r²SCAN run on As3 Cs1 Si1 Zn2 (space group P42/mmc, tetragonal) finished: unit-cell volume (Z = 2) = 342.2 Å³
r²SCAN run on As3 P1 Pd2 Rb4 (space group Pm, monoclinic) finished: unit-cell volume = 304.7 Å³, number of formula units Z = 1, volume per atom = 30.47 Å³